Simulation summary

Compound & Space group & Case & Functional & Remark & Result & observed \\
\hline
Y5Mo2O12 & C2/m, No. 12 & +3% [100] uniaxial strain & SevenNet-0 (machine-learned potential) & - & total energy per atom referenced to zero strain 6.685 meV atom⁻¹; σ_uniaxial (tensile > 0) 5.193 GPa & - \\
RbMgAgTe2 & I-4m2, No. 119 & +1% axial strain along [001] at fixed cross-section & r2SCAN & - & lowest zone-center optical phonon frequency (negative if imaginary) 44.11 cm-1; orientationally averaged electronic relative permittivity εr,∞ 5.355; polarization-averaged long-wavelength refractive index 2.314 & - \\
Ti3Zn6Si2Ge & C2/m, No. 12 & - & optB86b-vdW & - & density of electronic states g(E) within roughly 0.4 eV on either side of the Fermi level 0.363 states/eV per atom & - \\
CsSrPS4 & P21/m & - & r²SCAN + SOC & - & energy separation of the spin-split valence bands 0.00 meV; linear spin-splitting coefficient for holes 0.00 eV Å; spin splitting ΔCB 0.00 meV; conduction band spin splitting parameter αc 0.00 eV Å & - \\
InGaBP3 & P6_3mc, No. 186 & (0001) plane strained biaxially by -2% & PET-OMAD-S (machine-learned potential) & without LO-TO splitting & highest optical phonon frequency at Γ 687 cm-1 & - \\
Ru2Co (0001) & P-3m1, No. 164 & thickness t = 6.3 Å & MS-B86bl & doubtful: it includes the strain energy of another functional's geometry & surface energy 2.5 J/m2 & - \\
Y3Rh4As4 & Immm, No. 71 & - & r2SCAN & - & abs. cross section per particle volume (small sphere in water, 400–700 nm) 13 μm²/μm³; abs. cross section per particle volume (small sphere in water, 700–1350 nm) 5.8 μm²/μm³ & - \\
Mg6Se5S & C2/m & - & r²SCAN shifted to the HSE06 gap & - & photon energy hν at the 1 per micron onset of direct absorption 3.78 eV; calculated excess of the optical onset over the energy gap 1.00 eV; photon energy hν at the 10 per micron onset of direct absorption 4.64 eV; absorption coefficient at 589 nm from direct transitions 0.00 per μm; ideal PCE at 0.5 μm absorber thickness (direct transitions only) 0.4 % & - \\
RbNiPu2S4 & Cmcm & - & r2SCAN & - & average QTAIM charge of Rb 0.82 e; average QTAIM charge of Ni 0.47 e; average QTAIM charge of Pu 1.76 e; average QTAIM charge of S -1.20 e & - \\
MgCN2 & P6_3/mmc, No. 194 & electron transport & HSE06 + SOC & - & peak relaxation-time-normalized power factor at 300 K 15 ×10¹⁰ W/(m K² s); peak relaxation-time-normalized power factor at 600 K 46 ×10¹⁰ W/(m K² s); peak relaxation-time-normalized power factor at 900 K 84 ×10¹⁰ W/(m K² s) & - \\
K3Na3MnCl8 & R-3m, No. 166 & - & r²SCAN+U+rVV10 & - & volume magnetization μ0M 0.15 T & - \\
Na4AuSn & Fmmm, No. 69 & - & r2SCAN & - & spectral position of the reflectivity minimum 580 nm; reflectivity at the dip 40 % & - \\
LiMgPdSn-type VFeCoAl & - & - & r2SCAN & - & ρ_calc 6.80 g cm⁻³; signed distance to the hull of all other phases (positive above) 11 meV atom⁻¹; cohesive energy per atom 4.75 eV atom⁻¹; total density of states (TDOS) at EF 0.35 per eV per atom & - \\
Li3Ti3VO8 & C2/m & - & r²SCAN+U & - & electron band mass 2.50 mₑ & - \\
Mo0.25Ir0.75O2 & P42/mnm & random alloy & r²SCAN+U & - & ΔEf -1.3 eV atom⁻¹ & - \\
KPt4Ge4 & I422, No. 97 & - & r2SCAN & - & volume per atom 20 Å3/atom & - \\
Ca2SiO4 (001) & C2/c, No. 15 & thickness t = 5.9 Å & MVS & - & surface EA 1.8 eV & - \\
AgInTe2 & I-42d & - & r²SCAN+rVV10 & - & modulus of elasticity in shear 13.6 GPa; Young modulus 37.1 GPa; Poisson ratio (ν) 0.36; ρ_calc 5.93 g cm⁻³; bulk modulus B 44.6 GPa; universal anisotropy 0.97 & density 6.12 g/cm³ (chalcopyrite, X-ray), bulk modulus 29.6 GPa (chalcopyrite) \\
Sr2Ag4ZnGa3 & P-4m2, No. 115 & - & r2SCAN & - & bulk modulus B0 61 GPa & - \\
CsTl2BiBr6 & R3, No. 146 & - & HSE06 & - & calculated band gap Eg 3.8 eV & - \\
SrZnAs2O7 & P2_1/c, No. 14 & holes & r²SCAN + SOC & The holes are so heavy that they may hop rather than move in bands, which the calculation assumes & thermopower S with 1e+18 carriers/cm³ at 300 K 752 μV K⁻¹; thermopower S with 1e+19 carriers/cm³ at 300 K 554 μV K⁻¹; thermopower S with 1e+20 carriers/cm³ at 300 K 356 μV K⁻¹; thermopower S with 1e+21 carriers/cm³ at 300 K 162 μV K⁻¹ & - \\
Zn2SnHfO6 & R3, No. 146 & - & LDA & doubtful & hole eff. mass (directional harmonic avg.) 4.666 mₑ & - \\
MgBeSe2 & I-42d, No. 122 & - & r2SCAN & - & bulk modulus B0 63 GPa & - \\
ordered Hf0.5Zr4.5Sn & P4/mmm, No. 123 & - & r2SCAN & - & bulk modulus B0 100 GPa & - \\